Formula  Space group  Method  Result
BaMgSn₂  #62  DFT-r2SCAN  interband contribution to ε_2 at 3 eV 16; interband contribution to ε_2 at 5 eV 5.0
BRh₆Sn₄  #194  DFT-r2SCAN  interband contribution to ε_2 at 3 eV 10; interband contribution to ε_2 at 5 eV 8.2
Ge₄La₂Pt₃Zr  #115  DFT-r2SCAN  interband contribution to ε_2 at 3 eV 11; interband contribution to ε_2 at 5 eV 9.0
AgAu₆Ga  #38  DFT-r2SCAN  interband contribution to ε_2 at 0.5 eV 93; interband contribution to ε_2 at 0.75 eV 68; interband contribution to ε_2 at 1 eV 54; interband contribution to ε_2 at 1.25 eV 27; interband contribution to ε_2 at 1.5 eV 15; interband contribution to ε_2 at 2 eV 8.2
Cu₃Sc₄Zn  #47  DFT-r2SCAN  interband contribution to ε_2 at 0.5 eV 62; interband contribution to ε_2 at 0.75 eV 27; interband contribution to ε_2 at 1 eV 11; interband contribution to ε_2 at 1.25 eV 9.3; interband contribution to ε_2 at 1.5 eV 8.7; interband contribution to ε_2 at 2 eV 8.3
Sc2ON  C2/c  DFT-r2SCAN  interband contribution to ε_2 at 3 eV 0.59; interband contribution to ε_2 at 5 eV 2.8
Al₅Ca₂Ga₂  #123  DFT-r2SCAN  interband contribution to ε_2 at 0.5 eV 64; interband contribution to ε_2 at 0.75 eV 34; interband contribution to ε_2 at 1 eV 30; interband contribution to ε_2 at 1.25 eV 24; interband contribution to ε_2 at 1.5 eV 26; interband contribution to ε_2 at 2 eV 41
B₂Fe₂Ni  #127  DFT-r2SCAN  interband contribution to ε_2 at 0.5 eV 62; interband contribution to ε_2 at 0.75 eV 39; interband contribution to ε_2 at 1 eV 31; interband contribution to ε_2 at 1.25 eV 28; interband contribution to ε_2 at 1.5 eV 25; interband contribution to ε_2 at 2 eV 20
Ga₆Ge₅  #167  DFT-r2SCAN  interband contribution to ε_2 at 0.5 eV 6.9; interband contribution to ε_2 at 0.75 eV 9.7; interband contribution to ε_2 at 1 eV 16; interband contribution to ε_2 at 1.25 eV 36; interband contribution to ε_2 at 1.5 eV 54; interband contribution to ε_2 at 2 eV 51
La2InGa4Al3  P-4m2  DFT-r2SCAN  interband contribution to ε_2 at 3 eV 20; interband contribution to ε_2 at 5 eV 6.3
AuPtSr  #74  DFT-r2SCAN  interband contribution to ε_2 at 3 eV 9.5; interband contribution to ε_2 at 5 eV 5.1
Zn₂₂Zr  #227  DFT-r2SCAN  interband contribution to ε_2 at 0.5 eV 107; interband contribution to ε_2 at 0.75 eV 67; interband contribution to ε_2 at 1 eV 63; interband contribution to ε_2 at 1.25 eV 63; interband contribution to ε_2 at 1.5 eV 60; interband contribution to ε_2 at 2 eV 43
GaIn₂La  #123  DFT-r2SCAN  interband contribution to ε_2 at 0.5 eV 44; interband contribution to ε_2 at 0.75 eV 27; interband contribution to ε_2 at 1 eV 47; interband contribution to ε_2 at 1.25 eV 42; interband contribution to ε_2 at 1.5 eV 35; interband contribution to ε_2 at 2 eV 23
AgAl₂Zr  #123  DFT-r2SCAN  interband contribution to ε_2 at 3 eV 15; interband contribution to ε_2 at 5 eV 11
Al₅Pt₃Si  #15  DFT-r2SCAN  interband contribution to ε_2 at 3 eV 3.7; interband contribution to ε_2 at 5 eV 7.7
AlZn₂Zr₃  #65  DFT-r2SCAN  interband contribution to ε_2 at 0.5 eV 29; interband contribution to ε_2 at 0.75 eV 25; interband contribution to ε_2 at 1 eV 25; interband contribution to ε_2 at 1.25 eV 29; interband contribution to ε_2 at 1.5 eV 29; interband contribution to ε_2 at 2 eV 26